DFT results

crystal & space group & theory & remark & net moment m per formula unit [μ_B] \\
\hline
Cs2PdI2Cl4 & I4/mmm, no. 139 & DFT (PBE) & - & 0.00 \\
NaCuS$_2$ & Pnnm & DFT (r2SCAN) & - & 0.00 \\
Nb$_4$C$_2$N & P2/c & DFT (r2SCAN) & - & 0.00 \\
FeAlBr$_6$ & R3 & DFT (r2SCAN) & - & 0.00 \\
RbCuTe & P6$_3$/mmc & r2SCAN+rVV10 & - & 0.00 \\
Co$_3$Pd$_5$ & P4/mmm & TM & - & 7.50 \\
EuAgBi & P63/mmc & DFT-LDA & - & 6.96 \\
LuGa$_2$ & Imma & DFT (r2SCAN) & - & 0.00 \\
Y3Fe2Hg & P4/mmm & hybrid DFT (HSE06) & not the ground state & 5.59 \\
Rb$_2$Cu$_3$ZnF$_{12}$ & R$\bar{3}$m & DFT (r2SCAN) & - & 1.56 \\
CsNiO$_2$ & C2/c & r2SCAN+U & - & 0.00 \\
TiSi$_2$S$_4$Cl$_3$ & Pmma & DFT (r2SCAN) & - & 0.00 \\